Simulation summary

Compound	Space group	Theory	Remark	Result
Li2EuYO4	No. 4	DFT-r2SCAN	the magnetic order is undecided	net moment 6.0 μB/formula unit
LaGaF	R-3m	r2SCAN+rVV10	-	total spin moment per formula unit 0.00 μB
MgTiPt2	Fm-3m	DFT-r2SCAN	-	total spin moment per formula unit 0.00 μB
MgAl2TeSe3	No. 62	r2SCAN+rVV10	-	net moment 0.00 μB/formula unit
MgInAlTe4	No. 82	r2SCAN+rVV10	-	total magnetic moment 0.00 μB/formula unit
Na4GaAl2Si3O12Br	Cc	DFT-r2SCAN	-	total magnetic moment 0.00 μB per formula unit
Sr3LaTi4N8	No. 35	DFT-r2SCAN	-	magnetic moment 0.00 μB per formula unit
NaZr6Co2Ni2As7	No. 187	DFT-r2SCAN	-	net magnetic moment 0.00 μB/formula unit
FeSe	No. 119	r2SCAN+rVV10	the magnetic order is undecided	net magnetic moment 0.00 μB per formula unit
PbTi2O6	No. 162	r2SCAN+rVV10	-	net magnetic moment 0.00 μB/formula unit
TlAgP2S6	No. 5	r2SCAN+rVV10	-	net magnetic moment 0.00 μB per formula unit
GdBr2I	No. 63	WC	another spin order may be lower	net magnetic moment 7.0 μB/formula unit
Na3Mg2WO6	C2/m	r2SCAN+U	-	total magnetic moment 0.00 μB per formula unit
4Hb-TaS2	No. 194	optB86b-vdW	-	total magnetic moment 0.00 μB per formula unit
NaH	No. 216	DFT-r2SCAN	-	total spin moment 0.00 μB/formula unit
Cd2FeSbO6	No. 146	r2SCAN+U	-	net magnetic moment 0.00 μB per formula unit
ScCo2TaO6	No. 146	DFT-HSE06	doubtful: the cells may be in different spin or electronic states, so their differences needn't come from the stated change; another spin order may be lower	net magnetic moment 2.0 μB/formula unit
ZnVF6	No. 149	r2SCAN+rVV10	another spin order may be lower	net moment 1.00 μB per formula unit
FeGaAlO4	Imma	DFT-r2SCAN	-	magnetic moment 0.00 μB per formula unit
ErPd2Si2	I4/mmm	DFT-r2SCAN	other calculations of this phase find no net moment	magnetic moment per formula unit 2.87 μB
BaAu	No. 187	DFT-PBE	-	magnetic moment 0.00 μB per formula unit
CoTeS	No. 31	DFT-HSE06	another spin order may be lower	magnetic moment per formula unit 1.00 μB
Ra2YbWO6	No. 225	r2SCAN+U	-	magnetic moment 0.00 μB/formula unit
Ti6Nb4Al3Sn3	No. 189	DFT-r2SCAN	-	total magnetic moment 0.00 μB per formula unit